Crystal, Space group, Functional, Result
Sr₂CuO₂Br, R-3m, DFT (r2SCAN), average Bader volume per Sr atom 18.8 Å^3; average Bader volume per Cu atom 23.9 Å^3; average Bader volume per O atom 17.6 Å^3; average Bader volume per Br atom 37.0 Å^3
sillenite Bi₁₂CoO₂₀, -, r2SCAN+U, average Bader volume per Bi atom 19.8 Å^3; average Bader volume per Co atom 8.7 Å^3; average Bader volume per O atom 14.1 Å^3
ScMg₃Au₂, Pmc2₁, DFT (r2SCAN), average Bader volume per Sc atom 12.5 Å^3; average Bader volume per Mg atom 7.0 Å^3; average Bader volume per Au atom 42.7 Å^3
Sc2AsSe, P63/mmc, DFT (r2SCAN), average Bader volume per Sc atom 11.3 Å^3; average Bader volume per As atom 29.8 Å^3; average Bader volume per Se atom 30.1 Å^3